Computed values

Fe2Ni2PdAs4 (iron nickel palladium arsenide) [C2/m, No. 12] / r²SCAN+rVV10 / net magnetic moment: 0.00 μB per formula unit
K4MnMo3O12 (potassium manganese molybdenum oxide) [P-1, No. 2] / r²SCAN+U / magnetic moment: 0.00 μB/formula unit
Cr-Fe-Co compound CrFe14Co [Cmmm, No. 65] / r2SCAN / total magnetic moment: 35.06 μB per formula unit
Ni-Zn-Pb compound Ni6ZnPb [P-6m2, No. 187] / r2SCAN (remark: another spin order may be lower) / total spin moment: 1.71 μB/formula unit
MnIn2F6 [Imma] / HSE06+D3 / net moment: 0.00 μB/formula unit
Cs-Au-Ga compound CsAu3Ga4 [P4/mmm, No. 123] / r²SCAN+rVV10 / net magnetic moment: 0.00 μB per formula unit
Ba-In-Pb-Bi compound BaIn2PbBi [I-4m2, No. 119] / r2SCAN / magnetic moment: 0.00 μB per formula unit
SrCrMnP2 (strontium chromium manganese phosphide) [I-4m2, No. 119] / r2SCAN / total spin moment: 0.00 μB/formula unit
Sn7PaCr8GeAs7O48 [Cmm2, No. 35] / HSE06 (remark: the magnetic order is undecided) / magnetic moment: 6.00 μB per formula unit
Mo4B (molybdenum boride) [P4/mbm, No. 127] / r2SCAN / total spin moment: 0.00 μB/formula unit
Cu2F5 (copper fluoride) [C2/c, No. 15] / r2SCAN / net moment: 0.00 μB/formula unit
Y4InSnO (yttrium indium tin oxide) [Cmcm, No. 63] / r2SCAN / M_tot per f.u.: 0.80 Bohr magnetons
Nb(NS2)8(AsF6)7F6 [C2/m] / rev-vdW-DF2 / M_tot per f.u.: 0.00 Bohr magnetons
Li3Ca3Cu2P2 (lithium calcium copper phosphide) [R3m, No. 160] / PBE / magnetic moment: 0.00 μB per formula unit
NaCuSe2 (sodium copper selenide) [P2_1/c, No. 14] / r²SCAN+rVV10 / net moment: 0.00 μB/formula unit
wurtzite MgTe / r²SCAN+rVV10 / magnetic moment: 0.00 μB/formula unit
TiTaO4 [P2/c] / PBEsol+U / magnetic moment: 1.00 μB per formula unit
Mn-Fe-Co-Ni compound MnFe2Co8Ni [Cmm2, No. 35] / r2SCAN (remark: another spin order may be lower) / net magnetic moment: 23.48 μB per formula unit
NaFeF4 [Cmmm] / r²SCAN+U / total spin moment per formula unit: 0.00 μB
Zn2OTe [Cm, No. 8] / r²SCAN+rVV10 / net magnetic moment: 0.00 μB/formula unit
Cu2HgSn2O4 (copper mercury tin oxide) [P-3m1, No. 164] / r²SCAN+rVV10 / net magnetic moment: 0.00 μB/formula unit
KBaAg2Te4 [I4mm] / r²SCAN+rVV10 / total spin moment: 0.00 μB/formula unit
CdMn2ZrO6 (cadmium manganese zirconium oxide) [R3, No. 146] / LAK (remark: another spin order may be lower) / net magnetisation: 8.0 μB per formula unit
Sr2FeNbO6 (strontium iron niobium oxide) [Fm-3m, No. 225] / PBEsol (remark: not the ground state; doubtful: two programs disagree under PBEsol) / magnetic moment: 4.17 μB/formula unit